Simulation summary

orthorhombic PbHfF6 (Cmme) by DFT (r2SCAN) => total spin moment 0.00 μB per formula unit
monoclinic CuNiCo2O4 (P2/m) by r2SCAN+U => total spin moment 3.00 μB per formula unit
rhombohedral Ti2Ga2O (R-3m) by DFT (r2SCAN) => total spin moment 0.00 μB per formula unit
monoclinic TiVO4 (P2_1/c) by DFT-PBEsol (remark: other calculations of this phase find no net moment) => total spin moment 1.00 μB per formula unit
orthorhombic Na3AgTe2 (Ibam) by rev-vdW-DF2 => total spin moment 0.00 μB per formula unit
CsAgSe (Cmcm) by r2SCAN+rVV10 => total spin moment 0.00 μB per formula unit
VRu2Si (Fm-3m) by vdW-DF-cx (remark: not the ground state) => total spin moment 0.80 μB per formula unit
monoclinic Ni2NbSe3 (P2_1/m) by r2SCAN+rVV10 => total spin moment 0.00 μB per formula unit